{"compound": "ordered In0.5Al0.5P", "space_group": "P3m1, trigonal", "system": "under biaxial strain of -1.5% in the (0001) plane", "method": "PBEsol", "longitudinal wave speed cL in a polycrystal [km/s]": 5.901, "shear sound speed (polycrystalline) [km/s]": 3.127, "Debye characteristic temperature from elastic data [K]": 369.8}
{"compound": "HoCuAl2", "space_group": "R-3m, rhombohedral", "method": "r²SCAN", "theoretical density [g/cm³]": 6.66, "signed distance to the hull of all other phases (positive above) [meV per atom]": 18, "N(EF) [per eV per atom]": 0.54}
{"compound": "(103)-oriented ThCr2Si2-type BaPd2As2 surface", "space_group": "I4/mmm, tetragonal", "method": "r²SCAN", "γ_surf [J m⁻²]": 0.5}
{"compound": "Ni4BeAs", "space_group": "P4/nmm, tetragonal", "method": "r²SCAN", "remark": "the magnetic order is undecided", "maximum local magnetic moment [μ_B]": 0.26, "μ0M [T]": 0.00, "absolute DOS spin polarization at EF [%]": 0.0, "energy gain of the FM state over the most stable alternative spin configuration [meV per magnetic atom]": -1}